First-principles data

crystal, space group, method, volume of the conventional unit cell [Å³], number of atoms in the cell
TiNbNi2Si4, P4mm, SevenNet-l3i5 (machine-learned potential), 109.4, 8